| compound | space group | case | functional | RPBE molecular adsorption energy of N$_{2}$ [eV] |
|---|---|---|---|---|
| Pr2Co2Al | C2/c | (11-1) surface | RPBE | -1.11 |